{"compound": "spinel ZnCr₂Se₄", "method": "B3LYP", "spin moment of Cr [μB]": 2.99, "observed": "ordered moment 3 μB (for Cr, 4.2 K)"}
{"compound": "CaTi2O4-type MgCr₂O₄", "method": "DFT (LDA)", "spin moment of Cr [μB]": 2.10, "observed": "MgCr2O4 (phase not stated): ordered moment 2.63 μB (for Cr, 4.2 K)"}